crystal; space group; method; remark; result
As₃Pd₆Y₂; P6̄2m, no. 189; r2SCAN; -; "unit cell volume 201.0 Å³; number of atoms in the cell 11"
CaCrOSe; Pmn21; SevenNet-l3i5 (machine-learned potential); doubtful: it relaxed to a cell whose proportions differ from the given one's by over 8%; unit cell volume (8 atoms) 170.8 Å³